Calculated properties

* Y2Fe12P7 (P-6): r2SCAN meta-GGA formation energy relative to the convex hull 39 meV atom⁻¹, atomisation energy per atom 4.74 eV per atom, DOS at EF 0.43 per eV per atom, γ_band 21.2 mJ/(mol K²), volumetric mass density 6.67 g cm⁻³